We ran r2SCAN with spin–orbit coupling on electron carriers in CaH<sub>4</sub>MgNi (P2<sub>1</sub>3) and found that its Seebeck coefficient at 900 K (doping 1e+18 per cm³) is -842 μV/K, its Seebeck coefficient at 900 K (doping 1e+19 per cm³) is -643 μV/K, its Seebeck coefficient at 900 K (doping 1e+20 per cm³) is -445 μV/K and its Seebeck coefficient at 900 K (doping 1e+21 per cm³) is -246 μV/K.
When TiVN2 (R-3m) is calculated with DFT (r2SCAN), the lattice constant a is 2.956 Å, the lattice constant c is 14.40 Å, the density is 5.800 g/cm³ and the mean distance to the nearest neighbour is 2.083 Å.